CuAgIn2Sb2S8 [Imm2]
functional: r²SCAN+D3(BJ)
unit cell volume (Z = 2): 612.6 Å³